First-principles data

Calculations on Al₈Cd₅Mg₃Ac₄ (P4̄m2) (spin-orbit: if heavy) with the Boltzmann equation for a metal (r²SCAN, scaled by Ziman's formula, with PBEsol's spin-orbit correction) yield a phonon contribution to the resistivity at 77 K from Ziman's formula with the r2SCAN functional and any spin-orbit coupling (SOC) correction of 2.83 μΩ·cm.